r²SCAN0 gives cubic HoIr in Pm-3m, #221 a volume of the conventional unit cell (2 atoms) of 38.56 Å³. PET-OMAD-S (machine-learned potential) gives orthorhombic Cu2SnS2Se in Cmc21, #36 a volume of the unit cell of 492.3 Å³ and a number of atoms in the cell of 24. MACE-MPA-0 (machine-learned potential) gives trigonal Ga2Al3BN6 in P3m1, #156 a unit cell volume of 122.9 Å³, a number of formula units Z of 1 and a volume per atom of 10.24 Å³. DFT (r2SCAN) gives trigonal ordered MgS0.25Te0.75 in P3m1, #156 a volume of the conventional unit cell (8 atoms) of 245.6 Å³. PET-OMat-S (machine-learned potential) predicts that Ti4Ta2HfVSi8 in Cmmm has a unit cell volume (Z = 2) of 486.7 Å³ and a volume per atom of 15.21 Å³. optB86b-vdW gives Pb2(BF4)IF2 in Cm a unit cell volume (20 atoms) of 363.4 Å³. PET-OMat-S (machine-learned potential) gives trigonal MgYAg2Si2 in P-3m1, #164 a conventional cell volume of 113.8 Å³ and a number of atoms in the cell of 6. DFT-PBEsol gives triclinic Be2Zn3CdTe6 in P1, #1 a unit-cell volume of 320.5 Å³ and a number of atoms in the cell of 12. DFT-PBEsol predicts that wurtzite ZnTe in P63mc, #186 has a volume of the conventional unit cell (4 atoms) of 111.7 Å³. PET-OMat-S+D3(BJ) (machine-learned potential) gives monoclinic CH7P7O4 in Pc, #7 a unit-cell volume (38 atoms) of 535.9 Å³ and a volume per atom of 14.10 Å³. revPBE predicts that orthorhombic FeMnF4 in Cmmm, #65 has a unit-cell volume of 161.8 Å³ and a number of formula units Z of 2. r²SCANh predicts that Cs2NaTbCl6 in Fm-3m has a unit cell volume of 1247 Å³, a number of atoms in the cell of 40 and a volume per atom of 31.18 Å³. r²SCAN+rVV10 gives monoclinic ZrMnP2S in P21/m, #11 a volume of the unit cell of 322.0 Å³ and a number of atoms in the cell of 20. r²SCAN+rVV10 gives monoclinic CoIrCu4In6 in C2/m, #12 a unit cell volume of 384.5 Å³ and a number of atoms in the cell of 24. hybrid DFT (HSE06) predicts that tetragonal BaO2 in I4/mmm, #139 has a cell volume of 99.30 Å³, a number of formula units Z of 2 and a volume per atom of 16.55 Å³. r²SCAN+rVV10 predicts that KSn(SO4)F in P-1 has a unit cell volume of 253.3 Å³ and a number of atoms in the cell of 16. MACE-MPA-0 (machine-learned potential) gives tetragonal Mn2C in I4/mcm, #140 a volume of the conventional unit cell of 98.38 Å³, a number of formula units Z of 4 and a volume per atom of 8.198 Å³. DFT-PBEsol predicts that Na2Au in I4/mcm has a volume of the conventional unit cell of 295.0 Å³ and a number of formula units Z of 4. PET-OMat-S (machine-learned potential) gives monoclinic ordered ZnS0.75Te0.25 in Pm, #6 a cell volume V (8 atoms) of 179.2 Å³ and a volume per atom of 22.40 Å³. DFT (r2SCAN) gives SrCaSc2Sb2O2 in Pmm2 a cell volume V of 195.9 Å³ and a number of atoms in the cell of 8. PET-OMat-S (machine-learned potential) predicts that w-AlN has a volume of the conventional unit cell of 42.54 Å³ and a number of formula units Z of 2. MS-B86bl gives orthorhombic Zr2Al3 in Fdd2, #43 a unit cell volume (Z = 8) of 751.2 Å³. SCAN predicts that rhombohedral MnPSe3 in R-3, #148 has a unit-cell volume (hexagonal axes, Z = 6) of 727.2 Å³ and a volume per atom of 24.24 Å³. DFT-PBEsol gives tetragonal Hf2Co2Au in P4/mbm, #127 a cell volume of 153.5 Å³ and a number of formula units Z of 2.